Simulation summary

- CuBe2GaTe4 [I-42m], at 600 K: r2SCAN+rVV10 median free path (heat carriers) 68 nm, median speed (heat carriers) 2.1 km/s, median lifetime (heat carriers) 30 ps
- AuPt₂Hf [P4/mmm]: DFT-r2SCAN density of states within about 0.2 eV of the Fermi level 0.878 states/eV per atom, mean Fermi velocity 2.536 10⁵ m/s, Drude plasma energy (mean over directions) 3.471 eV, Drude plasma energy (in the basal plane) 2.930 eV, Drude plasma energy (along c) 4.356 eV, resistivity times mean free path, ρλ (mean over directions) 13.61 10⁻¹⁶ Ω m²
- amorphous Nb55Si45 oxide: r2SCAN+rVV10 (remark: a learned potential made the glass; the cells have voids; this method failed its lab check; its conductivities tend to be low) Allen-Feldman thermal conductivity (100 K) 0.370 W/(m K), Allen-Feldman thermal conductivity (150 K) 0.495 W/(m K), Allen-Feldman thermal conductivity (200 K) 0.580 W/(m K), Allen-Feldman thermal conductivity (250 K) 0.643 W/(m K), Allen-Feldman thermal conductivity (400 K) 0.757 W/(m K), Allen-Feldman thermal conductivity (500 K) 0.798 W/(m K)
- NbAs [Pnma]: DFT-r2SCAN unscreened plasma energy of free electrons 2.91 eV, least unscreened plasma energy over polarisations 2.49 eV, lowest plasmon 20.92 eV, sunlight absorbed by an opaque piece 49 %, daylight through a 10 nm film 24 %, width of hyperbolic range 0.00 eV
- FeVP₄O₁₄ [P1]: r2SCAN+U elastic constant (C11) 159 GPa, elastic constant (C12) 51.2 GPa, elastic constant (C13) 35.7 GPa, elastic constant (C22) 120 GPa, elastic constant (C23) 63.9 GPa, elastic constant (C33) 105 GPa
- PuY₂Rb₃O₆ [C2/m]: DFT-HSE06 theoretical least direct gap 2.47 eV
- FeCaF₅ [C2/c]: r2SCAN+U shear modulus 33.4 GPa, Young's modulus 87.9 GPa, Poisson ratio 0.31, density 3.13 g/cm³, hydrostatic bulk modulus 78.6 GPa, universal anisotropy index 4.5; vs measured: FeCaF5 (P21/c): density = 3.22 g/cm³
- AgCe₂Cs₃S₆ [C2/m]: r2SCAN+rVV10 energy above hull 61 meV/atom, cohesive energy 4.34 eV/atom, density 4.65 g/cm³